Simulation summary

Crystal & Symmetry & Functional & Result \\
\hline
trigonal TlScMo$_{2}$O$_{8}$ & P$\bar{3}$m1 & r2SCANh & calculated least direct gap 4.80 eV; density 4.36 g/cm³; energy above competing phases 6 meV/atom \\
tetragonal BaZn$_{2}$P$_{2}$ & I4/mmm & HSEsol & calculated least direct gap 0.78 eV; density 5.29 g/cm³; energy above competing phases 26 meV/atom \\
tetragonal KLiZnTe$_{2}$ & I$\bar{4}$m2 & hybrid DFT (HSE06) & calculated least direct gap 2.48 eV \\
FeSbO4 & Cmmm & DFT (r2SCAN) & calculated least direct gap 1.60 eV \\